DFT results

YFeC2 (space group Amm2) by r²SCAN -> field gradient Vzz (Y) -1.35 ×10²¹ V/m², field gradient's asymmetry (Y) 0.84, field gradient Vzz (Fe) -4.10 ×10²¹ V/m², field gradient's asymmetry (Fe) 0.46, field gradient Vzz (C) 2.19 ×10²¹ V/m², field gradient's asymmetry (C) 0.54
BaICl (space group Pnma) by r²SCAN+rVV10 -> field gradient Vzz (Ba) 2.20 ×10²¹ V/m², field gradient's asymmetry (Ba) 0.45, quadrupole coupling size (Ba) 12.5 MHz, highest NQR line (Ba) 6.47 MHz, field gradient Vzz (I) -7.10 ×10²¹ V/m², field gradient's asymmetry (I) 0.01